Simulation summary

Ba4Fe3HgO32S8 [P-3]
functional: r2SCAN+U
shear modulus: 25 GPa
E-modulus: 62 GPa

Mg6Ni5Rh [Cmmm]
functional: r²SCAN
shear modulus: 52.3 GPa
E-modulus: 134 GPa
Poisson's ratio σ: 0.28
density: 5.42 g cm⁻³
bulk modulus: 102 GPa

CuGe3La2 [Fmmm]
functional: r²SCAN
shear modulus: 58.0 GPa
E-modulus: 141 GPa
Poisson's ratio σ: 0.22
density: 6.85 g cm⁻³
bulk modulus: 82.3 GPa
AU: 0.11

Cr4S8Sn [F-43m]
functional: r²SCAN
shear modulus: 33.0 GPa
E-modulus: 83.7 GPa
Poisson's ratio σ: 0.27
density: 3.79 g cm⁻³
bulk modulus: 60.4 GPa
AU: 0.43